Q: What does r2SCAN give for Cu4Te4Ti (R3m, no. 160)?
A: The total spin moment per formula unit is 0.00 μB.

Task: estimate the r2SCAN+U result for BaCo2F6 (Fm-3m, no. 225).
Answer: magnetic moment per formula unit 0.00 μB

Task: estimate the r2SCAN result for Nb3SiC (Cmcm).
Answer: magnetic moment per formula unit 0.00 μB

Task: estimate the r2SCAN+rVV10 result for 2H-TaTe2 (remark: the magnetic order is undecided).
Answer: magnetic moment per formula unit 0.74 μB

Task: estimate the SOGGA result for Co2Fe3Mn (Cmmm, no. 65) (remark: another spin order may be lower).
Answer: net magnetic moment 13.31 μB/formula unit

Task: estimate the WC result for F2FeO2Sb (C2/c, no. 15).
Answer: magnetic moment per formula unit 0.00 μB

Task: estimate the r2SCAN result for Cs10Ge4MoS16 (Cm, no. 8).
Answer: net moment per formula unit 0.00 μB

Task: estimate the BEEF-vdW result for quaternary Heusler CoCrFeGe (remark: another spin order may be lower).
Answer: total magnetic moment 3.00 μB per formula unit

Q: What does r2SCAN+rVV10 give for In2KSb2 (P6_3/mmc, no. 194)?
A: The magnetic moment per formula unit is 0.00 μB.

Q: What does r2SCAN+rVV10 give for RbPdInCl6 (P312)?
A: The total magnetic moment is 0.00 μB per formula unit.

Q: What does r2SCAN give for Y2UPuO8 (Pmmm)?
A: The magnetic moment per formula unit is 4.00 μB.

Q: What does r2SCAN give for half-Heusler InLiSi?
A: The magnetic moment is 0.00 μB per formula unit.

Task: estimate the optB86b-vdW result for Al3Co3Si (R-3m, no. 166).
Answer: net magnetisation per formula unit 0.74 μ_B

Task: estimate the r2SCAN result for CsMgO4SnTl (R3c, no. 161).
Answer: magnetic moment per formula unit 0.00 μB

Q: What does r2SCAN+rVV10 give for Ba2MgCl6 (I4/mmm)?
A: The total magnetic moment per formula unit is 0.00 μB.

Q: What does PBE+U give for Ca5Ni2O10V (I4/mmm, no. 139) (remark: another spin order may be lower)?
A: The net moment is 3.04 μB/formula unit.